Computed values

Formula & Space group & Theory & Remark & Result \\
\hline
orthorhombic Cu$_{3}$AsS$_{4}$ & Pmn2$_{1}$ & r2SCAN meta-GGA & - & unit cell volume 289.4 Å³; number of formula units Z 2 \\
orthorhombic MgBa$_{2}$As$_{2}$ & Cmc2$_{1}$ & r2SCAN meta-GGA & - & unit cell volume 655.1 Å³; number of atoms in the cell 20 \\
rhombohedral GaCdAsSe & R3m & r2SCAN meta-GGA & - & volume of the unit cell (hexagonal axes) 306.3 Å³; number of atoms in the cell 12 \\
monoclinic BiAg$_{2}$AsO$_{6}$ & C2 & HISS & - & volume of the conventional unit cell (20 atoms) 271.2 Å³ \\
Bi2CoO5 & P1 & r²SCAN+U+rVV10 & - & volume of the unit cell (Z = 8) 829.4 Å³ \\
orthorhombic ZrMg$_{6}$S$_{8}$ & Cmmm & HSE06 hybrid DFT & - & conventional cell volume 564.0 Å³; number of formula units Z 2 \\
trigonal Ti$_{5}$Sc$_{2}$B$_{8}$C$_{3}$ & P3m1 & r2SCAN meta-GGA & - & volume of the conventional unit cell (Z = 1) 172.4 Å³; volume per atom 9.580 Å³ \\
cubic SrSnO3 & Pm-3m & DFT-LDA & - & cell volume V 65.34 Å³; number of atoms in the cell 5 \\
triclinic C$_{10}$H$_{8}$CoN$_{6}$O$_{4}$S$_{2}$ & P$\bar{1}$ & r²SCAN+rVV10 & - & conventional cell volume 337.0 Å³; number of atoms in the cell 31; volume per atom 10.87 Å³ \\
trigonal Ga$_{2}$SnLi$_{2}$As & P3m1 & PET-OMAD-S (machine-learned potential) & - & cell volume V (6 atoms) 115.0 Å³ \\
cubic antiperovskite Ca$_{3}$GeO & - & r²SCAN+rVV10 & - & volume of the conventional unit cell 103.0 Å³; number of formula units Z 1 \\
Y2Rh4In3 & P-3m1 & PET-OMat-S (machine-learned potential) & - & unit cell volume 171.9 Å³; number of formula units Z 1 \\
hexagonal AlZnTi & P$\bar{6}$m2 & HSEsol & - & volume of the conventional unit cell 45.09 Å³; number of formula units Z 1 \\
hexagonal magnesium boron nitride & P6$_{3}$/m & r2SCAN meta-GGA & - & unit cell volume 141.1 Å³; number of atoms in the cell 14; volume per atom 10.08 Å³ \\
rhombohedral HgSrAsI & R$\bar{3}$m & PET-OMat-S+D3(BJ) (machine-learned potential) & - & cell volume V (hexagonal axes) 775.5 Å³; number of atoms in the cell 24 \\
hexagonal Au$_{3}$Ni & P6$_{3}$/mmc & revTPSS & - & cell volume V 123.3 Å³; number of formula units Z 2 \\
orthorhombic MgAg$_{2}$GeS$_{4}$ & Ama2 & GGA-PBEsol & - & volume of the conventional unit cell 697.1 Å³; number of atoms in the cell 32 \\
cubic Ir$_{6}$Y$_{2}$B & Fm$\bar{3}$m & GGA-PBEsol & - & volume of the conventional unit cell 541.8 Å³; number of atoms in the cell 36 \\
orthorhombic InSbTe$_{3}$ & Cmc2$_{1}$ & r²SCAN+D3(BJ) & - & volume of the conventional unit cell (20 atoms) 651.1 Å³; volume per atom 32.56 Å³ \\
CuSnP & Pnma & r²SCAN+rVV10 & - & unit-cell volume (Z = 4) 243.0 Å³ \\
monoclinic zirconium monosilicide & P2$_{1}$/m & GGA-PBEsol & doubtful: it relaxed to a cell whose proportions differ from the given one's by over 8% & unit cell volume 68.98 Å³; number of formula units Z 2 \\
Y2Re2Al & Cmce & r2SCAN meta-GGA & - & unit cell volume 428.4 Å³; number of formula units Z 4; volume per atom 21.42 Å³ \\
14H-silicon carbide & - & non-SCC DFTB (tight binding) & - & unit cell volume (28 atoms) 295.2 Å³ \\
orthorhombic Be$_{3}$HgCdSe$_{5}$ & Imm2 & PET-MAD-S 1.6 (machine-learned potential) & - & cell volume 429.0 Å³; number of formula units Z 2 \\
orthorhombic BiN$_{2}$F$_{5}$ & Immm & r²SCAN+D3(BJ) & - & volume of the unit cell (Z = 2) 282.2 Å³; volume per atom 17.64 Å³ \\
orthorhombic MoW$_{2}$ & Fmmm & GGA-PBE & - & unit cell volume 192.6 Å³; number of atoms in the cell 12 \\
AlTe & Fm-3m & MACE-MPA-0 (machine-learned potential) & - & volume of the unit cell 203.1 Å³; number of formula units Z 4 \\
monoclinic CaP$_{7}$ & P2$_{1}$/c & r2SCAN meta-GGA & - & unit-cell volume (Z = 4) 658.2 Å³ \\
Ir2AuZn3 & Cmmm & HSE06 hybrid DFT & - & unit cell volume (Z = 2) 170.0 Å³ \\
rhombohedral Bi$_{3}$Tl$_{2}$Cs$_{7}$Sb$_{6}$ & R3m & r²SCAN+rVV10 & - & unit cell volume (hexagonal axes) 2210 Å³; number of atoms in the cell 54 \\
tetragonal SnTiTe$_{4}$ & I$\bar{4}$ & DFT-LDA & - & volume of the unit cell 395.4 Å³; number of atoms in the cell 12; volume per atom 32.95 Å³ \\
orthorhombic Zn$_{4}$Mg & Cmcm & r2SCAN meta-GGA & - & volume of the unit cell 312.2 Å³; number of formula units Z 4 \\